Simulation summary

PBE0 predicts that A15 V₃Ga has a unit cell volume of 117.4 Å³, a number of formula units Z of 2 and a volume per atom of 14.67 Å³.
r2SCAN gives Ca₈Pd₂In (C2/m) a unit cell volume (22 atoms) of 693.7 Å³.
HSE06 gives Ag6Au2Al (Immm) a unit cell volume of 311.4 Å³ and a number of formula units Z of 2.
r2SCAN predicts that NbWSiC₃ (Cm) has a cell volume of 149.0 Å³ and a number of atoms in the cell of 12.
r2SCAN gives LaAgZn₂ (Pnma) a cell volume of 333.4 Å³ and a number of formula units Z of 4.
r2SCAN predicts that CsNaMnCl₄Br₂ (I4̄m2) has a cell volume V of 514.4 Å³ and a number of atoms in the cell of 18.
SevenNet-l3i5 (machine-learned potential) predicts that AlSbO4 (Cmcm) has a unit cell volume (Z = 4) of 284.7 Å³.
LDA predicts that CO₂ (P4₂/mnm) has a unit cell volume of 71.84 Å³ and a number of formula units Z of 2.
r2SCAN predicts that Co₅Ga₄Ge (P4/mmm) has a conventional cell volume of 117.2 Å³, a number of formula units Z of 1 and a volume per atom of 11.72 Å³.
PET-MAD-S 1.6 (machine-learned potential) predicts that CsTaBr₆ (R3̄) has a unit-cell volume (hexagonal axes, Z = 3) of 905.4 Å³ and a volume per atom of 37.73 Å³.
r2SCAN predicts that TiPtSi (P6̄2m) has a unit cell volume (9 atoms) of 133.3 Å³.
HSE06 predicts that Ti₄TeO₁₁ (P1̄) has a unit cell volume (Z = 2) of 396.5 Å³.
PBEsol gives K2Ag3Br5 (C2/m) a cell volume V of 560.0 Å³ and a number of formula units Z of 2.
PBEsol predicts that Zr₂CoSi₂ (C2/m) has a unit cell volume of 311.9 Å³, a number of formula units Z of 4 and a volume per atom of 15.59 Å³.
HSE06 predicts that Li₂SrBeF₆ (P1) has a unit cell volume (Z = 1) of 121.4 Å³ and a volume per atom of 12.14 Å³.
HSE06+D3 predicts that Bi2Te2Se (R-3m) has a volume of the unit cell (hexagonal axes, Z = 3) of 458.0 Å³ and a volume per atom of 30.53 Å³.
HSE06 gives xenotime YPO4 (I41/amd) a unit-cell volume (Z = 4) of 287.0 Å³.
r2SCAN predicts that Cu₁₆Zn₈CoSn₇Se₂₄S₈ (P1) has a unit-cell volume of 1406 Å³ and a number of atoms in the cell of 64.
r2SCAN gives TlInP2Se6 (P-1) a unit cell volume of 565.0 Å³, a number of formula units Z of 2 and a volume per atom of 28.25 Å³.
Stillinger-Weber (force field) gives Cd₂SSe (R3m) a cell volume V (hexagonal axes) of 314.8 Å³ and a number of formula units Z of 3.
r²SCAN+U gives LiAlMo₂O₈ (R3̄) a volume of the unit cell (hexagonal axes) of 767.2 Å³, a number of formula units Z of 3 and a volume per atom of 21.31 Å³.
r2SCAN predicts that NiAs-type VP (P63/mmc) has a cell volume (4 atoms) of 55.96 Å³.
r2SCAN gives Ru₂P (Pnma) a conventional cell volume of 157.7 Å³ and a number of atoms in the cell of 12.
r2SCAN gives Mo₄Cu₃ (Fmmm) a unit cell volume of 389.6 Å³ and a number of formula units Z of 4.